First-principles data

spinel Ni2GeO4 / DFT (LDA) / unit cell volume: 529.6 Å³ / number of formula units Z: 8
MnP-type PtGe in Pnma / DFT-r2SCAN / unit cell volume: 131.3 Å³ / number of formula units Z: 4
Li6CdGe3Te2S8 in C2 / DFT-r2SCAN / unit cell volume (Z = 2): 898.0 Å³
CdSb in Pbca / rVV10 / unit cell volume: 492.6 Å³ / number of formula units Z: 8
Mn2Co3GaS8 in R-3m / MACE-MPA-0 (machine-learned potential) (remark: not the ground state) / unit cell volume (hexagonal axes): 693.8 Å³ / number of formula units Z: 3
C17H15BrO4 in P-1 / r2SCAN+rVV10 / unit cell volume (Z = 2): 740.7 Å³ / volume per atom: 10.01 Å³
alpha-AuO2F6 / vdW-DF-C09 / unit cell volume (9 atoms): 112.8 Å³ / volume per atom: 12.53 Å³
PbVS3 in Cmc2_1 / DFT-PBEsol / unit cell volume: 449.4 Å³ / number of formula units Z: 4 / volume per atom: 22.47 Å³
MnCo3P2 in Pmn2_1 / DFT-PBE / unit cell volume: 131.9 Å³ / number of atoms in the cell: 12 / volume per atom: 10.99 Å³
Tl2CeP2S7 in P2_1/c / MS2 / unit cell volume: 1259 Å³ / number of atoms in the cell: 48
YScOSe2 in P4/nmm / MACE-MPA-0 (machine-learned potential) / unit cell volume (Z = 2): 208.6 Å³ / volume per atom: 20.86 Å³
CuPt-type InGaAs2 / PET-OMat-S (machine-learned potential) / unit cell volume (hexagonal axes): 321.3 Å³ / number of formula units Z: 3 / volume per atom: 26.78 Å³
LaMnO3 in P63cm / r2SCAN+U / unit cell volume: 429.3 Å³ / number of formula units Z: 6
KBiS2 in R-3m / DFT-r2SCAN / unit cell volume (hexagonal axes): 326.6 Å³ / number of atoms in the cell: 12
PbMg5S4Se2 in P3m1 / DFT-PBEsol / unit cell volume: 302.0 Å³ / number of formula units Z: 1
ScMgNi2 in Fm-3m / DFT-r2SCAN / unit cell volume: 234.4 Å³ / number of formula units Z: 4